Compound, Symmetry, Case, Theory, Result
orthorhombic Ga2Al2As2O9, Pbam, at 600 K, r²SCAN, κ_lat (grain size 100 nm) 2.5 W/m-K; heat capacity at constant volume (C_v) 3.22 MJ/(m³ K)
Al(OH)3, P212121, at 300 K, r²SCAN, κ_lat (grain size 100 nm) 9.5 W/m-K; lattice thermal diffusivity α_L 5.2 mm²/s; heat capacity at constant volume (C_v) 2.94 MJ/(m³ K)